La2MgRh4Bi3 (P-4m2, tetragonal)
functional: DFT-r2SCAN
maximum ρλ over the transport axes: 36.6 ×10⁻¹⁶ Ω m²

MgHf4Co5 (P4/mmm)
functional: DFT-r2SCAN
maximum ρλ over the transport axes: 220 ×10⁻¹⁶ Ω m²

Sc5ZrZn4 (P4/mmm)
functional: DFT-r2SCAN
maximum ρλ over the transport axes: 33.6 ×10⁻¹⁶ Ω m²

ScCoC2 (P4/nmm, tetragonal)
functional: DFT-r2SCAN
maximum ρλ over the transport axes: 38.7 ×10⁻¹⁶ Ω m²

CaPdAu2 (R-3m, rhombohedral)
functional: DFT-r2SCAN
maximum ρλ over the transport axes: 20.3 ×10⁻¹⁶ Ω m²

Sr2MgZn6 (P-3m1)
functional: DFT-r2SCAN
maximum ρλ over the transport axes: 16.0 ×10⁻¹⁶ Ω m²

ScW4O12 (C2/m, monoclinic)
functional: r2SCAN+U
maximum ρλ over the transport axes: 81.0 ×10⁻¹⁶ Ω m²

ScZn2 (P-62m, hexagonal)
functional: DFT-r2SCAN
maximum ρλ over the transport axes: 34.5 ×10⁻¹⁶ Ω m²

YRuRh (Imma, orthorhombic)
functional: DFT-r2SCAN
maximum ρλ over the transport axes: 17.8 ×10⁻¹⁶ Ω m²

Sc4Ru2CuIn (R-3m, rhombohedral)
functional: DFT-r2SCAN
maximum ρλ over the transport axes: 14.9 ×10⁻¹⁶ Ω m²

YIn4 (Imma)
functional: DFT-r2SCAN
maximum ρλ over the transport axes: 22.2 ×10⁻¹⁶ Ω m²

LuNiGe (Pnma, orthorhombic)
functional: DFT-r2SCAN
maximum ρλ over the transport axes: 25.4 ×10⁻¹⁶ Ω m²